Computed values

Q: What does r2SCAN+rVV10 give for amorphous AlZrOx (Al:Zr = 82:18) (remark: a learned potential made the glass)?
A: The harmonic heat capacity (100 K) is 0.198 J/(g K), the harmonic heat capacity (150 K) is 0.348 J/(g K), the harmonic heat capacity (200 K) is 0.480 J/(g K), the harmonic heat capacity (250 K) is 0.588 J/(g K), the harmonic heat capacity (300 K) is 0.671 J/(g K) and the harmonic heat capacity (400 K) is 0.785 J/(g K).

Q: What does DFT-r2SCAN give for Hf2Zr2O (P4/mmm)?
A: The electrons per atom (filled shells, Hf 5d) is 2.9, the band centre from the Fermi level (filled shells, Hf 5d) is -1.52 eV, the electrons per atom (filled shells, Zr 4d) is 3.0, the band centre from the Fermi level (filled shells, Zr 4d) is -1.74 eV, the electrons per atom (filled shells, O 2p) is 4.8 and the band centre from the Fermi level (filled shells, O 2p) is -7.17 eV.

Task: estimate the DFT-r2SCAN result for SrNiIn4 (Cmcm).
Answer: permittivity at 633 nm (ε1) -12 and permittivity at 633 nm (ε2) 20

Q: What does DFT-r2SCAN give for Ti3TeO8 (P1) (remark: signs depend on the cell's orientation)?
A: The electrons' part of the Pockels coefficient (r22) is 2.00 pm/V, the electrons' part of the Pockels coefficient (r42) is -1.09 pm/V, the electrons' part of the Pockels coefficient (r31) is -0.96 pm/V, the electrons' part of the Pockels coefficient (r11) is -0.22 pm/V, the electrons' part of the Pockels coefficient (r41) is -0.33 pm/V and the electrons' part of the Pockels coefficient (r51) is 0.82 pm/V.

Task: estimate the DFT-r2SCAN result for PdCu6 (R-3m).
Answer: field gradient Vzz (Pd) -1.32 ×10²¹ V/m², field gradient's asymmetry (Pd) 0.00, quadrupole coupling size (Pd) 21.1 MHz and highest NQR line (Pd) 6.33 MHz

Q: What does DFT-r2SCAN give for Sc8MgZr2 (C2/m)?
A: The plasma frequency is 1.44 eV, the rms Fermi velocity is 1.36 ×10⁵ m/s, the resistivity times mean free path is 35.4 ×10⁻¹⁶ Ω m², the lowest plasma frequency is 1.16 eV, the highest plasma frequency is 1.84 eV and the resistivity times mean free path along best axis is 22.7 ×10⁻¹⁶ Ω m².

Task: estimate the DFT-HSE06 result for the (100) facet of Fe7Co (I4/mmm) (thickness t = 9.9 Å).
Answer: net moment 2.8 μB per atom

Q: What does DFT-r2SCAN give for WCo2Zn (P4/mmm) (biaxial ε∥ = -0.8%, (001) plane)?
A: The density of states within about 0.2 eV of the Fermi level is 0.624 states/eV per atom, the mean Fermi velocity is 4.568 10⁵ m/s, the energy relative to the unstrained cell is 1.480 meV/atom and the mean in-plane stress, positive in tension is -2.359 GPa.

Q: What does r2SCAN with HSE06 band edges give for Pm on Mg's site in antifluorite Mg2Ge (Fm-3m) (remark: 4f levels left out)?
A: The transition level above valence band (+1/0) is 0.50 eV and the transition level below conduction band (+1/0) is 0.01 eV.

Task: estimate the DFT-r2SCAN result for the (212) facet of TaWPt2 (P4/mmm).
Answer: surface energy 2.7 J/m²

Task: estimate the DFT-r2SCAN result for Cu6Au5Zn (Immm).
Answer: calculated band gap with spin-orbit coupling 0.00 eV

Task: estimate the DFT-r2SCAN result for ZrSn2O6 (Pnnm) (temperature: 300).
Answer: lattice thermal conductivity along c at 300 K by the Boltzmann equation in r2SCAN 37.56 W/(m K)